Calculated properties

formula & space group & case & method & result \\
\hline
monoclinic NH$_4$Y(C$_2$O$_4$)(SO$_4$)·H$_2$O & P2$_1$/c, monoclinic & - & r2SCAN+rVV10 & field gradient Vzz (S) -1.15 ×10²¹ V/m²; field gradient's asymmetry (S) 0.94; quadrupole coupling size (S) 1.93 MHz; highest NQR line (S) 1.10 MHz \\
LiTlOs2O8 & C2/m & - & r²SCAN & states at Fermi level with spin-orbit coupling 0.06 per eV per atom \\
antiferroelectric NaCN & Pmmn & electrons & HSE06 with spin–orbit coupling & Seebeck coefficient at 300 K (doping 1e+18 per cm³) -734 μV/K; Seebeck coefficient at 300 K (doping 1e+19 per cm³) -535 μV/K; Seebeck coefficient at 300 K (doping 1e+20 per cm³) -337 μV/K; Seebeck coefficient at 300 K (doping 1e+21 per cm³) -144 μV/K \\
orthorhombic ScSi$_3$ & Cmcm, orthorhombic & - & r²SCAN & absorption of a small sphere in water (400 to 700 nm) 12 μm²/μm³; absorption of a small sphere in water (700 to 1350 nm) 4.4 μm²/μm³ \\